DFT results

Ni₉ScSb₂ (P4/mmm, #123) by r²SCAN => hyperbolic bandwidth 0.00 eV, mean ε2 over 800–2500 nm (interband only, no Drude term) 53
YLiRb₂F₆ (Fm3̄m, #225) by HSE06 => calculated E_gap 9.35 eV
FeV₃Ta₂ (R3̄m, #166) by r²SCAN => ρ × λ (worst axis) 24.1 ×10⁻¹⁶ Ω m²
CoSr₂O₄ (I4/mmm, #139) by r²SCAN => cell volume per atom 12.8 Å³ per atom
AgZn2InSe4 (I-4), light: sun, lifetime: 1, gap: HSE06, bands: semilocal by a photovoltaic cell's simulation (drift-diffusion, with HSE06's gap and AMSET on r2SCAN's bands) => PCE under solar illumination 18.7 %, open-circuit voltage under solar illumination 0.76 V, short-circuit photocurrent normalised to incident solar power 315 mA/W, solar cell fill factor in sunlight 78 %
AlZnPt₂ (P4/mmm, #123) by r²SCAN => density of states at the Fermi level with spin-orbit coupling 0.22 per eV per atom, E_coh with spin-orbit coupling 4.67 eV atom⁻¹
P4/nmm LaSF(001) on F-43m AlAs(100) by r2SCAN+rVV10 with HSE06 band edges => valence band offset Ev(LaSF) − Ev(AlAs) -2.26 eV, conduction band offset Ec(LaSF) − Ec(AlAs) -1.89 eV
Mn₂Ca₂C₂N (C2/m, #12) by r²SCAN => mean net atomic charge of Ca from Bader analysis 1.41 e, mean net atomic charge of Mn from Bader analysis 0.96 e, mean net atomic charge of C from Bader analysis -1.55 e, mean net atomic charge of N from Bader analysis -1.61 e
TiSr₂O₃F₂ (P4/nmm, #129), electron carriers by r2SCAN + SOC => 300 K Seebeck coefficient when doped to 1e+18 carriers per cubic centimeter -552 uV/K, 300 K Seebeck coefficient when doped to 1e+19 carriers per cubic centimeter -354 uV/K, 300 K Seebeck coefficient when doped to 1e+20 carriers per cubic centimeter -157 uV/K, 300 K Seebeck coefficient when doped to 1e+21 carriers per cubic centimeter -23 uV/K
Fr₂HCl (R3̄m, #166) by HSE06 => calculated smallest direct gap 3.947 eV
CsCOF₃ (P2₁/c, #14), p-type transport by r2SCAN + SOC (remark: The holes are so heavy that they may hop rather than move in bands, which the calculation assumes) => maximum S²σ/τ at 300 K 2.2 ×10¹⁰ W/(m K² s), maximum S²σ/τ at 600 K 2.0 ×10¹⁰ W/(m K² s)
Zr2AlN (Cmcm) by r²SCAN => K0 156 GPa
Pd₄SbTe (Cmc2₁, #36), 121Sb Mössbauer parameters by r²SCAN => chemical isomer shift of antimony with respect to InSb 0.84 mm/s, quadrupole coupling eQV_zz at the Sb site -6.40 mm/s, main component Vzz of the EFG tensor at Sb 14.6 ×10²¹ V/m², EFG asymmetry parameter η at the Sb site 0.14
Al₃Cu₂Ti (Cmmm, #65) by r²SCAN => avg. Bader vol. (Ti) 11.7 Å3, avg. Bader vol. (Cu) 16.6 Å3, avg. Bader vol. (Al) 13.2 Å3
AuCoPa (Cmcm, #63) by r²SCAN => intraband plasma frequency 4.04 eV, rms band velocity at the Fermi level 4.00 ×10⁵ m/s, λ × ρ0 12.7 ×10⁻¹⁶ Ω m², minimum unscreened plasma frequency 1.90 eV, largest principal plasma frequency 5.04 eV, ρλ product along the best axis 8.31 ×10⁻¹⁶ Ω m²
Ca2CdSeO6 (R-3) by HSE06 => minimum optical phonon frequency ω_min at the Γ point (imaginary modes negative) 128.2 1/cm